* K₂S in P4₂/mnm: HSE06 conventional cell volume 246.2 Å³, number of formula units Z 2, volume per atom 41.03 Å³
* HfSiC2 in P3m1: PET-OMAD-S (machine-learned potential) conventional cell volume 52.13 Å³, number of formula units Z 1, volume per atom 13.03 Å³
* Sr2MnO3F in P4/nmm: PBE+U conventional cell volume 201.6 Å³, number of atoms in the cell 14, volume per atom 14.40 Å³
* high-temperature hexagonal CuCsCl₃: SevenNet-0 (machine-learned potential) conventional cell volume 278.4 Å³, number of atoms in the cell 10
* Ca2HgSn in Fm-3m: PBE conventional cell volume (Z = 4) 456.3 Å³
* Ti3Mn3Cr2 in R-3m: MACE-MPA-0 (machine-learned potential) conventional cell volume (hexagonal axes, Z = 3) 311.4 Å³
* GeSi₂ in P3m1: PBEsol conventional cell volume (Z = 2) 125.9 Å³, volume per atom 20.99 Å³
* Ruddlesden-Popper TiSr₂O₄: r2SCAN conventional cell volume (14 atoms) 191.3 Å³, volume per atom 13.66 Å³
* InSbSeTe₂ in R3m: PBE+D3(BJ) conventional cell volume (hexagonal axes) 435.8 Å³, number of formula units Z 3, volume per atom 29.05 Å³
* Cu₂SiSe₃ in Cc: r²SCAN+rVV10 conventional cell volume (Z = 4) 489.8 Å³, volume per atom 20.41 Å³
* BaSrSn4As4 in P2/m: LDA conventional cell volume 272.6 Å³, number of atoms in the cell 10
* BiAlZn₂O₆ in R3: PBEsol conventional cell volume (hexagonal axes, 30 atoms) 321.1 Å³, volume per atom 10.70 Å³
* Au2RuO3 in P-31m: r2SCAN conventional cell volume 166.6 Å³, number of atoms in the cell 12
* NiFe₇ in Im-3m: PBE conventional cell volume (16 atoms) 187.0 Å³
* Hg₃ZnS₄ in Amm2: HSE06 conventional cell volume 389.8 Å³, number of formula units Z 2
* Nb4CoAs in P4/mcc: SevenNet-l3i5 (machine-learned potential) conventional cell volume (Z = 2) 200.0 Å³, volume per atom 16.67 Å³
* TaSnS4 in P2/m: PBE+D3(BJ) conventional cell volume 127.7 Å³, number of formula units Z 1, volume per atom 21.28 Å³
* Sc₃SbSeTe₅ in Cm: PBEsol conventional cell volume 573.4 Å³, number of atoms in the cell 20
* Cs2AlCl5 in I4mm: PET-OMAD-S (machine-learned potential) conventional cell volume 529.8 Å³, number of formula units Z 2, volume per atom 33.11 Å³
* spinel Sc₂MgSe₄: PET-MAD-S 1.6+D3(BJ) (machine-learned potential) conventional cell volume (56 atoms) 1371 Å³
* Kr in P63/mmc: rVV10 conventional cell volume (2 atoms) 83.98 Å³
* Cu₂MoMg in P4/mmm: TM conventional cell volume 55.61 Å³, number of atoms in the cell 4
* NaLi₃N₄O₁₂ in R32: r2SCAN conventional cell volume (hexagonal axes) 617.4 Å³, number of formula units Z 3, volume per atom 10.29 Å³
* AuCu₈Ag₄P₃S₁₆ in P1: r2SCAN conventional cell volume (32 atoms) 601.0 Å³
* Cu₃GaOs₄La₂C₂ in I4mm: PBEsol conventional cell volume 366.1 Å³, number of formula units Z 2, volume per atom 15.25 Å³
* Ga₂Zn₂S₅ in P-3m1: r²SCAN+D3(BJ) conventional cell volume (9 atoms) 172.1 Å³, volume per atom 19.13 Å³
* Al₃Ga₂As₃Sb₂ in Imm2: r2SCAN conventional cell volume 506.1 Å³, number of formula units Z 2
* CaC2-type KO₂: r²SCAN+D4 conventional cell volume 99.54 Å³, number of atoms in the cell 6
* Al₆TaW in C2/m: LDA conventional cell volume 237.6 Å³, number of atoms in the cell 16, volume per atom 14.85 Å³
* C₁₂H₈Br₂CuN₄ in P-1: LDA (remark: doubtful) conventional cell volume 284.9 Å³, number of formula units Z 1
* AgBaO₂ in P4/mmm: HSE06 conventional cell volume (4 atoms) 66.88 Å³
* B2 RhMn: MS-PBEl (remark: not the ground state) conventional cell volume (2 atoms) 27.82 Å³